## Ag$_{3}$AuSe$_{2}$ [I4$_{1}$32], Ag-site Cd (CdAg), at the chemical potential limit most favorable to the defect
r2SCAN with HSE06 band edges results
E$_{form}$ (E$_{F}$ at midgap): 0.53 eV

## ordered AgIn$_{0.5}$Al$_{0.5}$O$_{2}$ [P$\bar{3}$m1], In-site Sn (SnIn), atomic chemical potentials pinned by the products of host decomposition
r2SCAN with HSE06 band edges results
E$_{form}$ (E$_{F}$ at midgap): -0.03 eV